DFT results

* Ra2CeOsO6 (space group P63/mmc), (11-20) surface: r²SCAN energy change upon CO adsorption on a metal or metalloid ion -2.59 eV